Calculated properties

Task: estimate the r2SCAN+rVV10 result for YHI2 (R3m, No. 160).
Answer: electron effective mass 0.85 m_e

Task: estimate the HSE06 hybrid DFT result for MgAlInPbO6 (R3, No. 146).
Answer: electron effective mass 0.28 m_e